## CaSnSe3 in R-3
r2SCAN+rVV10 results
tin 5s occupation number per atom: 1.2
normalized first moment of the occupied Sn 5s projected density of states about the VBM: -7.38 eV
tin 5p occupation number per atom: 2.0
selenium 4p occupation number per atom: 4.8
normalized first moment of the occupied Se 4p projected density of states about the VBM: -1.61 eV

## CsRbHfF4Br2 in P2/m, superlattice with a 2 + 2 repeat
PET-MAD-S 1.6+D3(BJ) (machine-learned potential) results
remark: doubtful: it relaxed to a cell whose proportions differ from the given one's by over 8%
V/N: 25.1 Å³/atom

## R-3m Bi2Te2Se(0001) on F-43m GaSb(111)A
r2SCAN+rVV10 results
work of separation W_sep: 0.425 J/m²
shortest film–substrate distance: 2.94 Å
interface dipole: 0.0956 eV

## Ca2InSi in P21/m
DFT-r2SCAN results
R(450 nm): 44 %
R(550 nm): 45 %
R(633 nm): 45 %
R(650 nm): 44 %

## Mn2Ni in I41/amd
DFT-r2SCAN results
Vzz at the Ni nucleus: 1.16 ×10²¹ V/m²
nickel electric field gradient (EFG) asymmetry parameter: 0.73
absolute value of eQV_zz/h at the nickel nucleus: 4.56 MHz
highest-frequency Ni NQR line: 2.48 MHz

## La2SbS in R-3m
r2SCAN+rVV10 results
DOS(EF) (with SOC): 0.45 per eV per atom

## La2CoCrO6 in R-3
r2SCAN+U results
saturation magnetisation μ_0M_s: 0.31 T

## Y7Rh3 in P63mc, V_Y⁰ (site 1 of 3), 40-atom simulation cell
DFT-r2SCAN results
average nearest-neighbor outward relaxation at the defect site: -0.737 Å
maximum change in position of a host atom: 0.737 Å

## LiGdSi in P-62m
DFT-r2SCAN results
shortest Li–Si distance: 2.69 Å
shortest Gd–Si distance: 3.00 Å

## Mg2PtSi in P63/mmc, V_Pt⁰, in the platinum-rich limit
DFT-r2SCAN results
defect formation energy (no ionic relaxation): 4.56 eV

## CoSn2F6·6H2O in P-1
r2SCAN+U+rVV10 results
average net Bader charge per Co atom: 1.48 e
average net Bader charge per Sn atom: 1.57 e
average net Bader charge per O atom: -1.27 e
average net Bader charge per H atom: 0.65 e
average net Bader charge per F atom: -0.79 e

## RbScTe2 in R-3m
DFT-PBEsol results
elastic constant C33: 59.78 GPa
elastic constant C44: 21.90 GPa
isotropic Poisson ratio (VRH): 0.255
polycrystalline longitudinal elastic wave velocity vl: 3.462 km/s
polycrystalline shear wave velocity: 1.987 km/s
θD from the mean sound velocity: 205.3 K

## tetragonal rutile tin dioxide, V_Sn-F_O complex
PBE0 results
remark: F_O–v_Sn can rearrange into a lower defect
(2-/3-) charge transition level above the VBM: 2.57 eV

## CdSbCl in Ima2
r2SCAN+rVV10 shifted to the HSE06 gap results
RI at 589 nm (along a): 3.14
refractive index for 589 nm light polarised parallel to the b-axis: 3.40
index of refraction along c at a wavelength of 589 nm: 2.72

## BeGeN2 in Pna21
DFT-HSE06 results
formation energy from the elements: -0.69 eV/atom

## CuInGa4Se8 in P-42m
r2SCAN+rVV10 and r2SCAN results
maximum e33 over all directions: 0.13 C/m²
maximum longitudinal piezoelectric strain constant: 1.9 pC/N
max. shear d coefficient: 4.0 pC/N
absolute hydrostatic piezoelectric constant dh: 0.0 pC/N
largest longitudinal piezoelectric voltage constant: 19.3 mV m/N
largest squared thickness coupling factor: 0.2 %